According to r²SCAN, FrAcF4 (space group No. 123) has a principal component of the electric field gradient at the francium site of -43.7 ×10²¹ V/m², an electric field gradient asymmetry η at the francium nucleus of 0.00, a principal component of the electric field gradient at the actinium site of 17.9 ×10²¹ V/m², an electric field gradient asymmetry η at the actinium nucleus of 0.00, a principal component of the electric field gradient at the fluorine site of 1.87 ×10²¹ V/m² and an electric field gradient asymmetry η at the fluorine nucleus of 0.89.

At the r2SCAN+U level, Ag2FeAlO4 (space group No. 164) shows a principal component of the electric field gradient at the silver site of -17.4 ×10²¹ V/m², an electric field gradient asymmetry η at the silver nucleus of 0.00, a principal component of the electric field gradient at the iron site of 2.01 ×10²¹ V/m², an electric field gradient asymmetry η at the iron nucleus of 0.04, a principal component of the electric field gradient at the aluminum site of 1.40 ×10²¹ V/m² and an electric field gradient asymmetry η at the aluminum nucleus of 0.02.

According to r2SCAN+rVV10, C12H16Cl4N2O6Pd (space group P-1) has a principal component of the electric field gradient at the nitrogen site of 1.67 ×10²¹ V/m², an electric field gradient asymmetry η at the nitrogen nucleus of 0.22, a magnitude of the N quadrupole coupling constant of 0.823 MHz and a highest zero-field quadrupole resonance frequency of the N nuclei of 0.662 MHz.

According to r2SCAN+rVV10, Sr2SnS4 (space group No. 62) has a principal component of the electric field gradient at the tin site of -3.57 ×10²¹ V/m² and an electric field gradient asymmetry η at the tin nucleus of 0.47.

At the r²SCAN level, Mg2Ag3Zn4 (space group C2/m) shows a principal component of the electric field gradient at the magnesium site of 0.66 ×10²¹ V/m², an electric field gradient asymmetry η at the magnesium nucleus of 0.25, a magnitude of the Mg quadrupole coupling constant of 3.20 MHz and a highest zero-field quadrupole resonance frequency of the Mg nuclei of 0.947 MHz.

According to r²SCAN, Y(SeO3)F (space group No. 11) has a principal component of the electric field gradient at the yttrium site of 0.87 ×10²¹ V/m², an electric field gradient asymmetry η at the yttrium nucleus of 0.26, a principal component of the electric field gradient at the selenium site of -35.5 ×10²¹ V/m², an electric field gradient asymmetry η at the selenium nucleus of 0.16, a principal component of the electric field gradient at the fluorine site of 3.45 ×10²¹ V/m² and an electric field gradient asymmetry η at the fluorine nucleus of 0.27.

At the r²SCAN level, Mg4RhZn (space group No. 140) shows a principal component of the electric field gradient at the magnesium site of 1.98 ×10²¹ V/m², an electric field gradient asymmetry η at the magnesium nucleus of 0.98, a magnitude of the Mg quadrupole coupling constant of 9.53 MHz, a highest zero-field quadrupole resonance frequency of the Mg nuclei of 2.53 MHz, a principal component of the electric field gradient at the rhodium site of -5.42 ×10²¹ V/m² and an electric field gradient asymmetry η at the rhodium nucleus of 0.00.

At the r²SCAN level, Ag3NSeO3 (space group No. 161) shows a principal component of the electric field gradient at the silver site of -16.6 ×10²¹ V/m², an electric field gradient asymmetry η at the silver nucleus of 0.32, a principal component of the electric field gradient at the nitrogen site of 8.68 ×10²¹ V/m², an electric field gradient asymmetry η at the nitrogen nucleus of 0.00, a magnitude of the N quadrupole coupling constant of 4.29 MHz and a highest zero-field quadrupole resonance frequency of the N nuclei of 3.22 MHz.